First-principles data

| Formula | Space group | Theory | Hg–Cl nearest-neighbor distance [Å] | La–Cl nearest-neighbor distance [Å] | Rb–Cl nearest-neighbor distance [Å] |
|---|---|---|---|---|---|
| trigonal Cl₆HgLaRb | #163 | r2SCAN+rVV10 | 2.68 | 2.80 | 3.24 |